Computed values

Q: What does hybrid DFT (HSE06) give for stannite Cu2CdSiTe4?
A: The cell volume (16 atoms) is 452.5 Å³.

Task: estimate the MACE-MPA-0 (machine-learned potential) result for Mg2PdAg (space group Fm-3m).
Answer: cell volume (16 atoms) 276.3 Å³

Q: What does PET-OMat-S (machine-learned potential) give for tetragonal ordered K0.5Na0.5LiSe (space group P4mm, No. 99)?
A: The cell volume V (6 atoms) is 137.8 Å³.

Q: What does HISS give for tetragonal Pt2Ni2CuRu3 (space group I4mm, No. 107)?
A: The volume of the conventional unit cell (Z = 2) is 204.2 Å³.

Q: What does PBE+D3 give for sinoite (disilicon dinitride oxide)?
A: The unit cell volume is 239.3 Å³ and the number of atoms in the cell is 20.

Q: What does HSE12s give for hexagonal Mo4CuGeC2 (space group P-6m2, No. 187)?
A: The cell volume V (Z = 1) is 102.5 Å³.

Q: What does MACE-MPA-0 (machine-learned potential) give for trigonal Ga2NAs (space group P3m1, No. 156)?
A: The unit cell volume is 138.5 Å³ and the number of atoms in the cell is 8.

Q: What does r²SCAN+U+rVV10 give for rhombohedral Cs2Cu3PaCl12 (space group R-3m, No. 166)?
A: The cell volume V (hexagonal axes, Z = 3) is 1669 Å³.

Task: estimate the hybrid DFT (HSE06) result for trigonal ordered Cd0.375Zn0.625S0.75Te0.25 (space group P3m1, No. 156).
Answer: unit cell volume 387.2 Å³, number of atoms in the cell 16 and volume per atom 24.20 Å³

Q: What does DFT (r2SCAN) give for orthorhombic Mg2Cd2ZnSe5 (space group Imm2, No. 44)?
A: The unit cell volume is 530.0 Å³ and the number of formula units Z is 2.

Q: What does DFT (PBEsol) give for rhombohedral HgCdO2 (space group R3m, No. 160)?
A: The cell volume V (hexagonal axes) is 204.1 Å³ and the number of formula units Z is 3.

Task: estimate the DFT (r2SCAN) result for tetragonal Sc2Mg2Cu2AuZn (space group P-4m2, No. 115).
Answer: unit cell volume 135.8 Å³ and number of atoms in the cell 8